compound & space group & system & theory & surface energy [J/m²] \\
\hline
CaLa$_3$Te$_4$(3 1 0) slab & Pm$\bar{3}$m, No. 221 & - & r2SCAN & 0.59 \\
Sc$_2$AuGa$_2$(2 0 1) slab & P4/mbm, No. 127 & terminated by Ga over Sc & r2SCAN & 1.33 \\
Gd$_2$RhIrB$_4$(1 1 $\bar{1}$) slab & P2$_1$/m, No. 11 & - & r2SCAN+rVV10 & 2.35 \\
AgInSe$_2$ (silver indium diselenide) & R3m, No. 160 & (11$\bar{2}$0) slab, film 8.6 angstroms in thickness & PBEsol & 0.23 \\
Zr$_6$ON$_2$(1 1 0) slab & Pnnm, No. 58 & - & r2SCAN & 2.01 \\
Pb$_6$ZrO$_8$(0 0 1) slab & I4/mmm, No. 139 & - & r2SCAN & 0.06 \\
TlIn$_3$Se$_4$(1 0 0) slab & I422, No. 97 & - & r2SCAN+rVV10 & 0.32 \\
TcAl$_6$(1 1 1) slab & Cmcm, No. 63 & terminated by Al over Al and 2 Al & r2SCAN & 1.34 \\
Ba$_2$Zn$_3$As$_2$O$_2$(1 0 3) slab & I4/mmm, No. 139 & - & r2SCAN & 0.67 \\
Ru$_2$SeS$_3$(0 0 1) slab & P2$_1$, No. 4 & terminated by SeS over 2 Ru & r2SCAN & 1.13 \\
Tm$_5$Pb$_3$Ge(1 1 0) slab & C2/m, No. 12 & - & r2SCAN & 1.15 \\
TiCuGa$_2$(2 1 1) slab & P4/mmm, No. 123 & - & r2SCAN & 1.77 \\
Fe$_2$CoPd(3 3 1) slab & Fm$\bar{3}$m, No. 225 & - & r2SCAN & 2.00 \\
chalcopyrite ZnGeP2 & I-42d & (211) surface & r2SCAN & 0.97 \\
Eu$_3$Ag$_2$(1 0 0) slab & P4/mbm, No. 127 & terminated by a half-occupied layer of Eu over Ag & r2SCAN & 0.68 \\
Zr$_4$NbPd$_3$(1 1 0) slab & P4/mmm, No. 123 & film 4.8 angstroms in thickness & PBEsol & 1.69 \\